Simulation summary

MACE-MPA-0 (machine-learned potential) run on tetragonal LaYSc2O6 (No. 121) finished: unit-cell volume = 260.5 Å³, number of formula units Z = 2
r²SCAN run on tetragonal LaZr2Ga2 (No. 139) finished: unit-cell volume = 237.6 Å³, number of atoms in the cell = 10
PBE run on Lu6O7S2 (Pm) finished: unit-cell volume (Z = 1) = 231.4 Å³, volume per atom = 15.43 Å³
PBEsol run on hexagonal SrMgGa4 (No. 187) finished: unit-cell volume (Z = 1) = 123.5 Å³
PBEsol run on tetragonal MoCoSi (No. 129) finished: unit-cell volume (Z = 2) = 74.51 Å³
r2SCAN+rVV10 run on orthorhombic dicesium disulfide (No. 71) finished: unit-cell volume = 331.7 Å³, number of atoms in the cell = 8, volume per atom = 41.46 Å³
r²SCAN run on MgS2 (Pa-3) finished: unit-cell volume (Z = 4) = 226.5 Å³
r2SCAN+rVV10 run on monoclinic Pt2Ga2Te5 (No. 6) finished: unit-cell volume (Z = 1) = 250.2 Å³, volume per atom = 27.80 Å³
MACE-MPA-0 (machine-learned potential) run on rhombohedral Ni2AuSn2Sb2 (No. 166) finished: unit-cell volume (hexagonal axes, 21 atoms) = 439.5 Å³, volume per atom = 20.93 Å³
PBEsol run on tetragonal ordered HgSe0.4Te0.6 (No. 119) finished: unit-cell volume (20 atoms) = 643.9 Å³
PBE run on triclinic SnTiSiO6 (No. 1) finished: unit-cell volume = 153.4 Å³, number of formula units Z = 1
r²SCAN run on hexagonal Ca2NiCu3 (No. 194) finished: unit-cell volume = 198.4 Å³, number of formula units Z = 2